formula	space group	functional	valence spin splitting [meV]	valence spin splitting coefficient α [eV Å]	conduction spin splitting [meV]	conduction spin splitting coefficient α [eV Å]
SrSnTe2	R-3m	r²SCAN + spin-orbit coupling	0.00	0.00	0.00	0.00